DFT results

orthorhombic CsAg$_2$PS$_4$ (I222, #23) by r²SCAN+rVV10 -> E_above_hull 14 meV per atom, cohesive energy 3.45 eV/atom, mass per unit volume 4.19 g/cc
tetragonal Y$_2$Mg$_3$ (P4/mmm, #123) by DFT (r2SCAN) -> Fermi-level density of states 0.58 per eV per atom
Ti5WRu6 (Immm) by DFT (r2SCAN) -> 3d-projected local density of states at the Fermi level per eV per titanium atom 0.43, 5d-projected local density of states at the Fermi level per eV per tungsten atom 1.02, 4d-projected local density of states at the Fermi level per eV per ruthenium atom 0.24
rhombohedral YInCO (R$\bar{3}$m, #166) by hybrid DFT (HSE06) -> lowest zone-centre optic mode frequency (negative when imaginary) 70.21 cm⁻¹